Simulation summary

With HSE06 hybrid DFT, we obtain for the aluminum telluride Al2Te3 (Cc, No. 9) a calculated least direct gap of 2.25 eV and a calculated band gap with spin-orbit coupling of 1.99 eV. In the lab, Al2Te3 (hexagonal, P63mc) shows a band gap of 2.2 eV. In the lab, Al2Te3 (phase not stated) shows a band gap of 2.5 eV.